First-principles data

[DFT-r2SCAN] Sc2InN3 (Pmmn): atomic volume = 11.8 Å³ per atom
[r²SCAN+rVV10] Sr4RhCl3 (P2/c): product of resistivity and electron mean free path along the least favourable axis = 452 ×10⁻¹⁶ Ω m²
[r²SCAN+rVV10 shifted to the HSE06 gap] C11H15BF2 (P-1): optical absorption edge at 1 μm⁻¹ (direct transitions only) = 4.43 eV, computed excess of the optical onset over the energy gap = 0.23 eV, optical absorption edge at 10 μm⁻¹ (direct transitions only) = 4.70 eV, 589 nm absorption coefficient due to k-conserving transitions = 0.00 per μm, maximum theoretical PV efficiency for a 0.5-micrometer-thick absorber (direct absorption only) = 0.0 %
[DFT-r2SCAN] C6H2N10O10 (P2_1/c): r2SCAN-calculated gap in the absence of spin-orbit effects = 2.44 eV
[DFT-r2SCAN] YAgZrS4 (Imma): atomic volume = 23.7 Å³ per atom
[r²SCAN+rVV10] Sr3SnAs4 (Pnma): avg. Bader vol. (Sr) = 21.0 Å3, avg. Bader vol. (Sn) = 23.2 Å3, avg. Bader vol. (As) = 36.1 Å3
[r²SCAN shifted to the HSE06 gap] LaAuN (I4/mmm): computed excess of the optical onset over the energy gap = 0.24 eV, optical absorption edge at 10 μm⁻¹ (direct transitions only) = 1.21 eV, 589 nm absorption coefficient due to k-conserving transitions = 10 per μm, maximum theoretical PV efficiency for a 0.5-micrometer-thick absorber (direct absorption only) = 9.2 %
[r²SCAN+SOC] Cu2BeSnTe4 (I-4), valence-band holes (remark: The undoped crystal's own electrons and holes change the coefficient by 10 μV/K or more up to 10¹⁸ per cm³ at 300 K, up to 10¹⁹ at 600 K and up to 10²⁰ at 900 K, and the second set's often at heavier doping and lower temperature too. Those values, of which some even have their sign reversed, hang on the gap, and on giving electrons and holes the same relaxation time. r2SCAN usually makes a gap too narrow. HSE06 gives these bands a gap of 0.57 eV): peak relaxation-time-normalized power factor at 600 K with S at least 100 μV K⁻¹ in absolute value = 18 ×10¹⁰ W/(m K² s), peak relaxation-time-normalized power factor at 900 K with S at least 100 μV K⁻¹ in absolute value = 39 ×10¹⁰ W/(m K² s)
[DFT-r2SCAN] CuHgInTe3 (Cm), neutral Cu-site vacancy, under copper-rich conditions: energy of formation = 0.40 eV
[DD-RSH-CAM] RbZn(HSeO3)2Cl (P2/c), Cl-site vacancy: (0/+1) CTL above the VBM = 5.87 eV, donor ionization energy (0/+1) = 2.18 eV, acceptor ionization energy (-1/0) = 6.00 eV, (-1/0) CTL below the CBM = 2.04 eV
[DFT-r2SCAN] ZrTaV4 (F-43m): net magnetization = 0.31 μB per atom
[DFT-HSE06] amorphous Ga2O3, interstitial F (remark: this method failed its lab check; a learned potential made the glass): CTL standard deviation across sites, (0/-1), relative to E_VBM = 0.20 eV
[r²SCAN+rVV10] WMoSe4 (P-6m2), at 600 K: lattice thermal conductivity = 17 W/(m·K), isotopically pure κph = 17 W/(m·K), phonon thermal conductivity κph in grains of size 100 nm = 9.7 W/(m·K), lattice component of thermal diffusivity = 8.4 mm²/s, volumetric heat capacity at constant volume = 1.96 MJ/(m³ K), heat-capacity-weighted anharmonic linewidth (% of frequency) = 0.58
[r²SCAN+rVV10] MgSb2O6 (P42/mnm), (201) surface: surface energy = 1.80 J/m²
[mBEEF] ordered Ge0.25Si0.75 (P3m1), (0001) biaxial strain, ε = +2.4% (remark: doubtful: the cells may differ in a second way, such as a distortion that only some of them made, so their differences needn't come from the stated change): ΔE vs. the undeformed cell = 14.77 meV/atom, mean in-plane stress σ∥ (positive = tensile) = 4.479 GPa
[DFT-PBEsol] Hf2Ir5Mn (Amm2): formation energy from the elements = -0.65 eV/atom
[DFT-r2SCAN] SrCuZn3 (Cmcm): D(EF) = 0.52 per eV per atom
[DFT-r2SCAN] CaLa7 (Fm-3m): optical absorption per unit volume of a small spherical particle in water between 400 and 700 nm = 15 μm²/μm³, optical absorption per unit volume of a small spherical particle in water between 700 and 1350 nm = 3.3 μm²/μm³
[DFT-r2SCAN] Sr2CuAsN (P2_1/m): intensity reflection coefficient at 450 nm = 30 %, intensity reflection coefficient at 550 nm = 31 %, intensity reflection coefficient at 633 nm = 35 %, intensity reflection coefficient at 650 nm = 35 %
[r²SCAN+U] Be2MnF6 (C2/c): per-atom electron population of the occupied Mn(3d) states = 5.1, Mn 3d-band center vs. VBM (occupied states) = -1.60 eV, per-atom electron population of the occupied F(2p) states = 5.6, F 2p-band center vs. VBM (occupied states) = -4.45 eV
[DFT-r2SCAN] TiNb3S6 (P6_322): density ρ = 4.73 g/cm3, decomposition energy (negative if stable) = -38 meV/atom, energy of cohesion = 5.64 eV/atom, Fermi-level density of states = 0.04 per eV per atom
[DFT-HSE06] Cs2NaTlF6 (Fm-3m), Si on the Tl site, 1 out of 4 (remark: doubtful: it includes the strain energy of another functional's geometry): energy of substitution = -5.23 eV
[r²SCAN+rVV10] RhPS (Pbca): formation energy from the elements = -0.86 eV/atom
[DFT-r2SCAN] ordered Ba2Ge0.5Si0.5 (R-3m): per-atom electron population of the occupied Si(3p) states = 4.4, Si 3p-band center vs. VBM (occupied states) = -0.84 eV
[DFT (LDA)] ordered Cd0.5Hg0.5Se0.25Te0.75 (Pmm2), Bi on the Te site (site 1 of 2), 1 out of 12 (remark: doubtful: it includes the strain energy of another functional's geometry): energy of substitution = 1.29 eV
[DFT-HSE06] Li2CeSbS4 (Imma): computed minimum direct band gap = 2.54 eV
[DFT-HSE06] BaYF5 (C2/c): computed minimum direct band gap = 8.50 eV, computed band-gap energy (incl. SOC) = 8.47 eV
[DFT-r2SCAN] YZn2SbO6 (R3): lowest optical phonon frequency at Γ (imaginary shown as negative) = 82.38 cm^-1, mean clamped-ion dielectric constant = 4.043, long-wavelength index of refraction (isotropic average) = 2.011, birefringence (ne − no) = -0.036
[r²SCAN+U] Sr2FeAmO6 (Fm-3m): width of the fully spin-polarized energy window below the VBM = 0.93 eV, energy of the other spin channel's band edge above the conduction band minimum = 1.12 eV
[DFT-r2SCAN] Mg6AgGa3 (P2_1/m), neutral Ga-site vacancy: change in net spin moment caused by a single vacancy = 0.00 μB
[HSE06+D3(BJ)] LaAt3 (Cmcm) (remark: without LO-TO splitting): highest Γ-point phonon frequency = 137 cm^-1
[r²SCAN+U] Li2CdFeCl6 (P1): effective mass of holes at 12° to the b-axis = 16 m_e, hole effective mass at 13° from [10−1] = 42 m_e